Computed values

## MAX-phase Zr2InN(0001)/monoclinic AlGa3N4(010) [wurtzite (11-20)] interface
r2SCAN+rVV10 results
shortest nearest-neighbor distance across the interface: 2.30 angstrom
dipole potential step across the interface: 0.74 eV

## tetragonal FeNi(100)/tetragonal AgInSe2(110) interface
r2SCAN+rVV10 results
shortest nearest-neighbor distance across the interface: 2.36 angstrom
dipole potential step across the interface: -0.260 eV

## cubic Laves phase MgCu2(111)/orthorhombic Sr2In2O5(100) interface
r2SCAN+rVV10 results
shortest nearest-neighbor distance across the interface: 1.89 angstrom
dipole potential step across the interface: -0.995 eV

## cubic TiC(100)/orthorhombic Mg2SiO4(100) interface
r2SCAN+rVV10 results
shortest nearest-neighbor distance across the interface: 2.16 angstrom
dipole potential step across the interface: 1.18 eV

## P213 CoSi(110) on R-3m KTbS2(10-14)
r2SCAN+rVV10 results
shortest nearest-neighbor distance across the interface: 2.25 angstrom
dipole potential step across the interface: 1.59 eV

## cubic Cu3NbS4(110)/tetragonal Si3Ge(112) [diamond structure (110)] interface
r2SCAN+rVV10 results
shortest nearest-neighbor distance across the interface: 2.29 angstrom

## tetragonal CuMnAs(100)/rhombohedral Sb2Te3(0001) interface
r2SCAN+rVV10 results
shortest nearest-neighbor distance across the interface: 2.54 angstrom
dipole potential step across the interface: -0.723 eV

## tetragonal NbAs(001)/cubic Laves phase YRh2(110) interface, fit 4
r2SCAN+rVV10 results
shortest nearest-neighbor distance across the interface: 2.35 angstrom